CaPbF6 (Fm-3m), Li on Ca's site, in equilibrium with the phases into which the crystal would decompose by r²SCAN with HSE06 band edges (remark: further charges may be stable) => midgap formation energy 1.45 eV
ordered CdTe$_{0.75}$Se$_{0.25}$ (P$\bar{4}$3m) by bond-order (force field) => mean atomic volume 32.3 Å3/atom
NiPt$_{3}$B$_{2}$ (C2/m) by DFT (r2SCAN) => nearest-neighbour Ni–B distance 2.03 Å, nearest-neighbour Pt–B distance 2.19 Å
CaCuAgSn$_{2}$ (I$\bar{4}$m2) by DFT (r2SCAN) => ε$_{2}$^inter(3 eV) 11, ε$_{2}$^inter(5 eV) 5.7